Task: estimate the r2SCAN result for CaIn$_{2}$Ni [Cmcm].
Answer: rms atomic displacement of calcium per Cartesian direction at 0 K 0.054 Å, rms atomic displacement of nickel per Cartesian direction at 0 K 0.047 Å and rms atomic displacement of indium per Cartesian direction at 0 K 0.040 Å

Task: estimate the rev-vdW-DF2 result for Br$_{6}$CdPb$_{2}$ [P$\bar{3}$1m].
Answer: cell volume per atom 33.6 Å³/atom

Q: What does r2SCAN give for Bi$_{2}$O$_{24}$P$_{6}$Ti$_{3}$ [R3]?
A: The elastic constant C$_{11}$ is 97.7 GPa, the elastic constant C$_{12}$ is 25.8 GPa, the elastic constant C$_{13}$ is 49.0 GPa, the elastic constant C$_{33}$ is 100 GPa, the elastic constant C$_{44}$ is 38.8 GPa and the elastic constant C$_{14}$ is 7.0 GPa.

Task: estimate the r2SCAN result for Bi2W2O9 [Pbcn].
Answer: electron mass parallel to the c-axis 0.76 m_e and conduction-band effective mass along b 2.0 m_e